Calculated properties

Ba3EuH4Cl4 (I4mm) was studied in r2SCAN (remark: another spin order may be lower), where its magnetic moment equals 7.00 μB/formula unit. Zr4PtSi4 (C2/m) was studied in r2SCAN, where its magnetic moment equals 0.00 μB/formula unit. Within PBEsol, TiCuAgF8 (P3m1) is found to have a magnetic moment of 0.14 μB/formula unit. Within PBEsol, Sr2GdO4 (Pbam, orthorhombic) is found to have a magnetic moment of 6.00 μB/formula unit. Within PBEsol, RhMn2NiSe8 (C2/m) (remark: not the ground state) is found to have a magnetic moment of 5.45 μB/formula unit. Within HSE06, FeCo2Ni9 (P4/mmm, tetragonal) (remark: doubtful: the cells may be in different spin or electronic states, so their differences needn't come from the stated change) is found to have a magnetic moment of 14.15 μB/formula unit. Within r2SCAN, La2CdO4 (Pnma, orthorhombic) is found to have a magnetic moment of 0.00 μB/formula unit. Within r²SCAN+rVV10, Be3Se2S (Cmc21, orthorhombic) is found to have a magnetic moment of 0.00 μB/formula unit. Within PBEsol, MnTiF6 (Fm-3m) (remark: other calculations of this phase find no net moment) is found to have a magnetic moment of 5.00 μB/formula unit. Within PBE, Ca2TlPb (Fm-3m, cubic) is found to have a magnetic moment of 0.00 μB/formula unit. CrCdInF6 (P312, trigonal) was studied in LDA (remark: doubtful: it relaxed to a cell whose proportions differ from the given one's by over 8%; another spin order may be lower), where its magnetic moment equals 3.00 μB/formula unit. Within r2SCAN, Sc2ZnC (P4/nmm) is found to have a magnetic moment of 0.00 μB/formula unit. Within r2SCAN, LuNi3 (Pm-3m, cubic) is found to have a magnetic moment of 0.59 μB/formula unit. Ge2Bi5 (P2/m, monoclinic) was studied in r²SCAN+rVV10, where its magnetic moment equals 0.00 μB/formula unit. tantalum borate (TaBO4) (I41/amd, tetragonal) was studied in r2SCAN, where its magnetic moment equals 0.00 μB/formula unit. Co2FeSi (Cmcm, orthorhombic) was studied in r2SCAN, where its magnetic moment equals 5.93 μB/formula unit. Mg2ScSbO6 (R3, rhombohedral) was studied in HSE06, where its magnetic moment equals 0.00 μB/formula unit. Sr3Sc2O5Cl2 (I4/mmm, tetragonal) was studied in r²SCAN0, where its magnetic moment equals 0.00 μB/formula unit. ZrNb2N3 (P63/mmc, hexagonal) was studied in r2SCAN, where its magnetic moment equals 0.00 μB/formula unit. Na2NiO2 (Cmc21, orthorhombic) was studied in r²SCAN+U, where its magnetic moment equals 0.00 μB/formula unit. Within r2SCAN, Ni7B3 (P63mc) is found to have a magnetic moment of 0.00 μB/formula unit. Within PBEsol+SOC, YFeF6 (Fm-3m, cubic) (remark: other calculations of this phase find no net moment) is found to have a magnetic moment of 5.00 μB/formula unit. Within r2SCAN, Ti5Zn2In (I4/mmm) is found to have a magnetic moment of 0.00 μB/formula unit. Within r2SCAN, Zn2VN3 (Cmc21, orthorhombic) is found to have a magnetic moment of 0.00 μB/formula unit. Within r2SCAN, RaMn2N2 (I4/m) is found to have a magnetic moment of 0.00 μB/formula unit. Within r2SCAN, 3R-calcium disilicide (R-3m, rhombohedral) is found to have a magnetic moment of 0.00 μB/formula unit. NaGdCu2P2 (P-3m1, trigonal) was studied in r2SCAN (remark: the magnetic order is undecided), where its magnetic moment equals 7.03 μB/formula unit. Within WC, FePt4Ni3 (P-4m2) (remark: another spin order may be lower) is found to have a magnetic moment of 5.95 μB/formula unit. VReOF5·4H2O (P21, monoclinic) was studied in r²SCAN+U+rVV10, where its magnetic moment equals 0.00 μB/formula unit. Within PBE, Mo5SiP2 (I4/mcm, tetragonal) is found to have a magnetic moment of 0.00 μB/formula unit. Within PBEsol, MnPd3Ni12 (P4/mmm) (remark: another spin order may be lower) is found to have a magnetic moment of 11.92 μB/formula unit. LaRu2Si2N (I4/mmm, tetragonal) was studied in r2SCAN, where its magnetic moment equals 0.00 μB/formula unit.